| compound | space group | functional | result |
|---|---|---|---|
| tetragonal scandium indium aluminum nitride ScInAl2N4 | P4/mmm | GGA-PBEsol | conventional cell volume 82.74 Å³; number of atoms in the cell 8; volume per atom 10.34 Å³ |
| SrCdSb2 | C2/m | r2SCAN+rVV10 | conventional cell volume (Z = 4) 471.2 Å³ |
| rhombohedral In2CdGeO6 | R3 | GGA-PBEsol | conventional cell volume (hexagonal axes) 361.5 Å³; number of atoms in the cell 30 |
| tetragonal GaB3As4 | I-42m | r2SCAN+rVV10 | conventional cell volume (16 atoms) 249.3 Å³ |
| triclinic K2MgMo2O8·2H2O | P-1 | r2SCAN+rVV10 | conventional cell volume 487.2 Å³; number of formula units Z 2 |
| tetragonal lanthanum yttrium selenide La4YSe5 | I4/mmm | r2SCAN+rVV10 | conventional cell volume (20 atoms) 545.1 Å³ |
| tetragonal Mg2PtAg intermetallic | P4/mmm | SCAN+rVV10 | conventional cell volume (4 atoms) 63.50 Å³ |
| Ti3C | Cmcm | PET-OMat-S (machine-learned potential) | conventional cell volume 213.7 Å³; number of formula units Z 4 |